DFT results

Formula; Symmetry; Theory; Formation energy [eV per atom]
AlAu5Sc4; No. 123; DFT-r2SCAN; -0.76